Computed values

According to DFT (r2SCAN), Sc2Pd2Si3 (space group Cmcm) has a distance to the convex hull of 30 meV/atom, a cohesive energy (E_coh) of 5.20 eV/atom, a Fermi-level density of states of 0.48 per eV per atom, a Sommerfeld constant without mass enhancement of 7.84 mJ/(mol K²) and a calculated density of 5.60 g/cm^3.
At the r²SCAN+rVV10 level, AuScSnTe₃ (space group Cmcm) shows a distance to the convex hull of 88 meV/atom, a cohesive energy (E_coh) of 3.79 eV/atom, a Fermi-level density of states of 0.10 per eV per atom, a Sommerfeld constant without mass enhancement of 1.44 mJ/(mol K²), a calculated density of 7.37 g/cm^3 and a formation energy E_f calculated with spin–orbit coupling (SOC) of -0.616 eV/atom.
According to DFT (r2SCAN), Ba₂MgGa₃Al₄ (space group P4̄m2) has a distance to the convex hull of 36 meV/atom, a cohesive energy (E_coh) of 3.23 eV/atom, a Fermi-level density of states of 0.24 per eV per atom, a Sommerfeld constant without mass enhancement of 5.6 mJ/(mol K²) and a calculated density of 4.36 g/cm^3.
At the DFT (r2SCAN) level, SrAu₄Al₈Si (space group I4/mmm) shows a distance to the convex hull of 0.0 meV/atom, a cohesive energy (E_coh) of 4.03 eV/atom, a Fermi-level density of states of 0.22 per eV per atom, a Sommerfeld constant without mass enhancement of 7.3 mJ/(mol K²), a calculated density of 7.05 g/cm^3 and a formation energy E_f calculated with spin–orbit coupling (SOC) of -0.577 eV/atom.
According to DFT (r2SCAN), GaSnO2 (space group R-3m) has a distance to the convex hull of 131 meV/atom, a cohesive energy (E_coh) of 4.47 eV/atom, a Fermi-level density of states of 0.10 per eV per atom, a Sommerfeld constant without mass enhancement of 0.96 mJ/(mol K²), a calculated density of 6.90 g/cm^3 and a formation energy E_f calculated with spin–orbit coupling (SOC) of -1.520 eV/atom.
At the DFT (r2SCAN) level, La₂IrPd₃In₂ (space group P3m1) shows a distance to the convex hull of 49 meV/atom, a cohesive energy (E_coh) of 4.78 eV/atom, a Fermi-level density of states of 0.45 per eV per atom, a Sommerfeld constant without mass enhancement of 8.48 mJ/(mol K²), a calculated density of 9.64 g/cm^3 and a formation energy E_f calculated with spin–orbit coupling (SOC) of -0.767 eV/atom.
According to DFT (r2SCAN), La₂Zn₃Ge (space group Fmmm) has a distance to the convex hull of 25 meV/atom, a cohesive energy (E_coh) of 3.27 eV/atom, a Fermi-level density of states of 0.56 per eV per atom, a Sommerfeld constant without mass enhancement of 7.92 mJ/(mol K²) and a calculated density of 6.56 g/cm^3.
At the DFT (r2SCAN) level, TiMn₂Pt₃ (space group Cmmm) shows a distance to the convex hull of 20 meV/atom, a cohesive energy (E_coh) of 5.52 eV/atom, a Fermi-level density of states of 0.47 per eV per atom, a Sommerfeld constant without mass enhancement of 6.60 mJ/(mol K²), a calculated density of 13.75 g/cm^3 and a formation energy E_f calculated with spin–orbit coupling (SOC) of -0.804 eV/atom.
At the DFT (r2SCAN) level, YSc₇ (space group Immm) shows a distance to the convex hull of 51 meV/atom, a cohesive energy (E_coh) of 3.99 eV/atom, a Fermi-level density of states of 0.90 per eV per atom, a Sommerfeld constant without mass enhancement of 17.04 mJ/(mol K²) and a calculated density of 3.21 g/cm^3.
At the DFT (r2SCAN) level, Y₂Mg₃Pt₄ (space group P2₁/c) shows a distance to the convex hull of 26 meV/atom, a cohesive energy (E_coh) of 5.04 eV/atom, a Fermi-level density of states of 0.37 per eV per atom, a Sommerfeld constant without mass enhancement of 7.83 mJ/(mol K²), a calculated density of 9.76 g/cm^3 and a formation energy E_f calculated with spin–orbit coupling (SOC) of -0.987 eV/atom.
At the DFT (r2SCAN) level, Mn₃Pt₁₂In (space group P4/mmm) shows a distance to the convex hull of 3 meV/atom, a cohesive energy (E_coh) of 5.51 eV/atom, a Fermi-level density of states of 0.75 per eV per atom, a Sommerfeld constant without mass enhancement of 28.2 mJ/(mol K²), a calculated density of 17.83 g/cm^3 and a formation energy E_f calculated with spin–orbit coupling (SOC) of -0.466 eV/atom.
At the DFT (r2SCAN) level, SrNiRhCu (space group R3m) shows a distance to the convex hull of 38 meV/atom, a cohesive energy (E_coh) of 4.06 eV/atom, a Fermi-level density of states of 0.59 per eV per atom, a Sommerfeld constant without mass enhancement of 5.52 mJ/(mol K²) and a calculated density of 6.61 g/cm^3.
At the DFT (r2SCAN) level, MgTi3N (space group Pm-3m) shows a distance to the convex hull of 97 meV/atom, a cohesive energy (E_coh) of 4.89 eV/atom, a Fermi-level density of states of 0.59 per eV per atom, a Sommerfeld constant without mass enhancement of 6.95 mJ/(mol K²) and a calculated density of 4.14 g/cm^3.
According to DFT (r2SCAN), La₄RuGe₃ (space group Pmm2) has a distance to the convex hull of 109 meV/atom, a cohesive energy (E_coh) of 4.97 eV/atom, a Fermi-level density of states of 0.49 per eV per atom, a Sommerfeld constant without mass enhancement of 9.28 mJ/(mol K²) and a calculated density of 6.95 g/cm^3.
At the r²SCAN+rVV10 level, SbAs3 (space group R-3m) shows a distance to the convex hull of 15 meV/atom, a cohesive energy (E_coh) of 2.98 eV/atom, a Fermi-level density of states of 0.12 per eV per atom, a Sommerfeld constant without mass enhancement of 1.12 mJ/(mol K²), a calculated density of 5.86 g/cm^3 and a formation energy E_f calculated with spin–orbit coupling (SOC) of 0.010 eV/atom.
At the DFT (r2SCAN) level, UNpN₄ (space group R3̄m) shows a distance to the convex hull of 94 meV/atom, a cohesive energy (E_coh) of 6.17 eV/atom, a Fermi-level density of states of 0.42 per eV per atom, a Sommerfeld constant without mass enhancement of 5.88 mJ/(mol K²), a calculated density of 12.21 g/cm^3 and a formation energy E_f calculated with spin–orbit coupling (SOC) of -1.408 eV/atom.